Calculations on a random alloy of Sr2V0.25Sn0.75O4 (I4/mmm) with r2SCAN+U yield a mean magnitude of ms(V) inside atomic spheres of 0.79 Bohr magnetons.
Calculations on a random substitutional alloy of ZrV₀.₅Zn₁.₅ (Fd-3m) with r2SCAN yield a mean magnitude of ms(Zr) inside atomic spheres of 0.40 Bohr magnetons and a mean magnitude of ms(V) inside atomic spheres of 1.37 Bohr magnetons.
With r2SCAN, we obtain for a random substitutional alloy of MnGa₀.₇₅Al₀.₂₅ (P4/mmm) a mean magnitude of ms(Mn) inside atomic spheres of 3.37 Bohr magnetons.
With r2SCAN, we obtain for a random substitutional alloy of Pt₀.₂₅₄Fe₀.₇₄₆ (Fm-3m) (remark: The cell didn't keep the structure that is given, since it was strained by 25%, so its values are those of a distorted form) a mean magnitude of ms(Fe) inside atomic spheres of 3.00 Bohr magnetons and a mean magnitude of ms(Pt) inside atomic spheres of 0.49 Bohr magnetons.
Calculations on a random substitutional alloy of CuMo₀.₂₅W₀.₇₅O₄ (P-1) with r2SCAN yield a mean magnitude of ms(Cu) inside atomic spheres of 0.67 Bohr magnetons and a mean magnitude of ms(O) inside atomic spheres of 0.05 Bohr magnetons.
With r2SCAN+U, we obtain for a random substitutional alloy of LaRh₀.₇₅Ti₀.₂₅O₃ (Pnma) a mean magnitude of ms(Rh) inside atomic spheres of 0.24 Bohr magnetons.
With r2SCAN, we obtain for a random substitutional alloy of Pd₀.₅Mg₀.₅F₂ (P4₂/mnm) a mean magnitude of ms(Pd) inside atomic spheres of 1.38 Bohr magnetons and a mean magnitude of ms(F) inside atomic spheres of 0.05 Bohr magnetons.
Calculations on a random substitutional alloy of La₀.₁₂₅Ca₀.₈₇₅VO₃ (Pnma) with r2SCAN+U yield a mean magnitude of ms(V) inside atomic spheres of 0.85 Bohr magnetons.